DFT results

- Sr2CoPdO4 [Pm]: r2SCAN+U magnetization M 0.00 Bohr magnetons per atom
- Rb4La3BiSe8 [R-3m]: r2SCAN+rVV10 Pugh ratio (K/G) 1.75, longitudinal sound velocity v_L 3.60 km/s, shear-wave speed c_s 2.05 km/s, mean sound velocity v_m 2.28 km/s, Θ_D 211 K, theoretical minimum κ_L 0.42 W/(m K)
- InAuNiSn [P3m1]: MACE-MPA-0 (machine-learned potential) formation energy -0.21 eV per atom
- stannite Cu2CdGeSe4 [I-42m], at 300 K: r2SCAN meta-GGA cubic anharmonic force as a percentage of the harmonic force at classical thermal displacements 22, four-phonon share of heat-carrying phonon scattering in per cent 19, wave-like tunneling share of κ_L in percent 3
- YScPdGa [Amm2]: r2SCAN meta-GGA G 24.4 GPa, E 66.6 GPa, Poisson's ratio ν 0.36, ρ 6.08 g cm⁻³, K 81.0 GPa, A^U 9.8
- 2Ha-TaSe2: HSE06 hybrid DFT conduction-band effective mass 0.96 m_0
- InAl2N3 [Cmc2_1], N 1s level: HSE06 hybrid DFT BE relative to the VBM 393.78 eV
- ScNbO4 [I-4m2]: HSE06 hybrid DFT magnetization M 0.00 Bohr magnetons per atom
- Al–La–Hf–O glass (29.6 at.% Al, 7.1 at.% La, 2.8 at.% Hf and 60.6 at.% O): r2SCAN+rVV10 (remark: a learned potential made the glass; this method failed its lab check; its conductivities tend to be low) 100 K thermal conductivity by the Allen-Feldman (AF) method 0.408 W/(m K), 150 K thermal conductivity by the Allen-Feldman (AF) method 0.625 W/(m K), 200 K thermal conductivity by the Allen-Feldman (AF) method 0.795 W/(m K), 250 K thermal conductivity by the Allen-Feldman (AF) method 0.922 W/(m K), 400 K thermal conductivity by the Allen-Feldman (AF) method 1.14 W/(m K), 500 K thermal conductivity by the Allen-Feldman (AF) method 1.21 W/(m K)
- Li2BaTb3ScTe6 [R3m]: r2SCAN meta-GGA CIELAB a* − b* 28
- brownmillerite (Ca2FeAlO5): r2SCAN+U splitting between the top valence band and the next same-spin band 1.05 eV
- Sc3PtAl3Ge2 [P-62m]: r2SCAN meta-GGA resistivity–mean free path product along the worst axis 25.3 ×10⁻¹⁶ Ω m²